First-principles data

Crystal, Space group, Theory, Remark, Result
Ga2AlP2Sb, Imm2, PBE, -, conventional cell volume (12 atoms) 284.2 Å³
ZnTe, P6422, bond-order (force field), doubtful: it relaxed to a cell whose proportions differ from the given one's by over 8%, unit cell volume (6 atoms) 147.8 Å³
Cu3AgBr4, Pm-3m, r2SCAN, -, conventional cell volume 165.2 Å³; number of atoms in the cell 8
In3GaP4, Pmm2, PET-MAD-S 1.6 (machine-learned potential), -, unit-cell volume 194.0 Å³; number of formula units Z 1
C14 Laves phase NbFe2, P6_3/mmc, LAK, -, volume of the unit cell (Z = 4) 176.9 Å³; volume per atom 14.74 Å³
MgRh6As4, P-6m2, r2SCAN, -, volume of the unit cell 173.4 Å³; number of atoms in the cell 11
HfV3Nb2N6, P3m1, MACE-MPA-0 (machine-learned potential), -, unit cell volume (Z = 1) 119.7 Å³
Ga4In4P5As3, Pmm2, PBEsol, -, unit-cell volume (16 atoms) 377.9 Å³; volume per atom 23.62 Å³
Ce5Hf2O12, C2/m, r2SCAN, -, volume of the unit cell 575.3 Å³; number of atoms in the cell 38
GaV2O4F, C2/m, r2SCAN+U, -, volume of the unit cell 399.0 Å³; number of atoms in the cell 32
ordered Ga0.5Al0.5As, Cm, GFN1-xTB (tight binding), -, unit-cell volume 365.0 Å³; number of atoms in the cell 16; volume per atom 22.82 Å³
SrRhGa2, Pnma, r2SCAN, -, unit-cell volume (16 atoms) 322.1 Å³
WAg2Cu, P4/mmm, mBEEF, -, unit cell volume 60.12 Å³; number of atoms in the cell 4
Ni4In2RhRuO12, R3, r2SCAN, -, "volume of the conventional unit cell (hexagonal axes, Z = 3) 628.2 Å³"
MgHfSi2O7, C2, SCAN+rVV10, -, cell volume 246.9 Å³; number of atoms in the cell 22; volume per atom 11.22 Å³
Sc7Sb3Te6, P-31m, r2SCAN+rVV10, -, volume of the conventional unit cell 447.0 Å³; number of atoms in the cell 16; volume per atom 27.94 Å³